r2SCAN+rVV10 run on tetragonal Y2MgSb4 [P-4m2, #115] finished: bare intraband plasma frequency ħω_p = 3.75 eV, smallest principal Drude plasma energy ħω_p = 0.72 eV, ħω of the lowest plasmon = 14.72 eV, αs (opaque sample) = 51 %, visible light transmission (VLT) through a 10 nm film = 33 %, spectral extent of optical hyperbolicity = 0.93 eV
rev-vdW-DF2 run on C22H12N2O2S [P-1], at 1 GPa (remark: doubtful) finished: conduction-band effective mass = 4.67 m_e
r2SCAN run on ferroelectric LiTaO3 [R3c, #161] finished: max. polar LO freq. = 851 cm-1
Meep, on r2SCAN+rVV10 run on tetragonal W4Al3B4 [P4_2/nmc, #137] finished: photomask dense-line image contrast = 95.4 %, mask ΔBF between two pitches = 4.9 nm
r2SCAN run on tetragonal Ti8PtAg3 [P4/mmm, #123] finished: L* (CIELAB colour) = 82, a* value = -2, CIELAB b* = 1, chroma C* = 2
r2SCAN run on tetragonal ordered Na0.75Li0.25Mg0.5Zn0.5F3 [I4_1/acd, #142] finished: magnetic moment per atom = 0.00 μ_B/atom
r2SCAN run on triclinic Bi6MgNb3O18 [P1, #1] finished: B/G = 1.43, speed of longitudinal sound waves = 4.16 km s⁻¹, transverse speed of sound = 2.50 km s⁻¹, average sound velocity = 2.77 km s⁻¹, Debye temperature = 343 K, theoretical minimum κL = 0.88 W/(m·K)
r2SCAN shifted to the HSE06 gap run on orthorhombic PdAs2O6 [Pmna, #53] finished: lowest photon energy with direct absorption coefficient α_dir ≥ 1 μm⁻¹ = 3.94 eV, calculated optical absorption onset relative to Eg = 0.22 eV, lowest photon energy with direct absorption coefficient α_dir ≥ 10 μm⁻¹ = 5.65 eV, α_direct at λ = 589 nm = 0.00 per μm, maximum theoretical PV efficiency for a 0.5-micrometer-thick absorber (direct absorption only) = 0.1 %
r2SCAN+rVV10 shifted to the HSE06 gap run on monoclinic Na2YNpTe4 [P2/m, #10] finished: refractive index n for 589 nm light polarised normal to (001) = 2.74, index of refraction for b-polarized light (589 nm) = 3.09, RI at 589 nm (along a) = 3.48
r2SCAN run on orthorhombic La3Ir2Pd2Ge4 [Immm, #71], 193Ir Mössbauer spectrum finished: Ir Mössbauer isomer shift with respect to iridium metal = -0.45 mm/s
r2SCAN run on orthorhombic CaTiN2 [Pmmn, #59] finished: hull distance = 0.0 meV/atom, E_coh = 5.73 eV/atom, D_calc = 3.60 g/cm^3
r2SCAN+U run on MnAlO3 [P-1], at 300 K finished: median mean free path Λ of thermal energy carriers = 55 nm, median speed of heat-carrying phonons = 4.8 km s⁻¹, median heat-carrier lifetime = 9.7 ps